r2SCAN meta-GGA gives Ag₃BiCl₆ (#12) a density of 4.86 g/cm³, an energy above competing phases of 27 meV/atom and a cohesive energy of 2.69 eV/atom.